Calculated properties

Compound, Symmetry, Functional, Remark, RPBE electric double-layer capacitance [μF/cm²], PZC (RPBE) [V]
In₂Bi, P6₃/mmc, RPBE, on (11−20), 17.5, -0.93